Compound	Space group	System	Method	Result
Pd4Cu3As	I4/mmm	-	DFT-LDA	density of states within about 0.4 eV of the Fermi level 0.412 states/eV per atom
Cu2InO4	I41/a, No. 88	-	BEEF-vdW	density of states within about 0.4 eV of the Fermi level 0.415 states/eV per atom; spin polarisation near the Fermi level 24.81 %; largest spin moment on one atom 0.166 μB
Sr3Ca3CoCu2Al3	Cm	at 2 GPa	DFT (PBEsol)	density of states within about 0.4 eV of the Fermi level 0.860 states/eV per atom
Zr3HfSe2Te6	P2/m, No. 10	-	mBEEF	density of states within about 0.4 eV of the Fermi level 0.208 states/eV per atom
lautite (CuAsS)	Pnma	-	DFT (PBEsol)	density of states within about 0.4 eV of the Fermi level 0.108 states/eV per atom
W3ZrS6Te2	Imm2	-	rev-vdW-DF2	density of states within about 0.4 eV of the Fermi level 0.410 states/eV per atom
CrTi2HfC4	Cm, No. 8	-	r2SCAN meta-GGA	density of states within about 0.4 eV of the Fermi level 0.287 states/eV per atom; spin polarisation near the Fermi level 50.40 %; largest spin moment on one atom 1.949 μB
Sc3CoCu2	Cmmm, No. 65	neutral Sc monovacancy (14-fold site), 24 atoms/cell	HISS	density of states within about 0.4 eV of the Fermi level 0.613 states/eV per atom; spin polarisation near the Fermi level -8.33 %; net spin moment of the cell 1.236 μB; largest spin moment on one atom 1.771 μB